First-principles data

When K2LaPuS4 [No. 10] is calculated with r2SCAN+rVV10 shifted to the HSE06 gap, the refractive index at long wavelengths is 2.13, the electronic permittivity is 4.52, the refractive index at 589 nm is 2.23, the birefringence at long wavelengths is 0.176, the birefringence at 589 nm is 0.243 and the onset of direct absorption at 1 per μm is 2.60 eV.